Simulation summary

With r²SCAN, we obtain for As₃SeY₄ (space group I4/mmm, tetragonal) an unscreened Drude ħω_p of 3.78 eV, a minimum unscreened plasma energy over polarizations of 3.62 eV, an energy of the lowest plasmon mode of 1.19 eV, a width Δ(ħω) of the transparency band above the plasmon of 0.31 eV, a solar absorptance at zero transmittance of 63 % and a VLT (10 nm film) of 51 %.
With HSE06 + SOC, we obtain for BaIn2P2 (space group P21/m) a σ/τ (undoped, best-conducting axis, 600 K) of 0.00090 ×10¹⁸ per Ω m s, a σ/τ (undoped, best-conducting axis, 900 K) of 0.035 ×10¹⁸ per Ω m s, a relaxation-time-normalized conductivity at 600 K (undoped, second-highest principal value) of 0.00044 ×10¹⁸ per Ω m s, a relaxation-time-normalized conductivity at 900 K (undoped, second-highest principal value) of 0.015 ×10¹⁸ per Ω m s, an undoped electrical conductivity normalised by relaxation time τ (third principal axis, 600 K) of 0.00011 ×10¹⁸ per Ω m s and an undoped electrical conductivity normalised by relaxation time τ (third principal axis, 900 K) of 0.0041 ×10¹⁸ per Ω m s.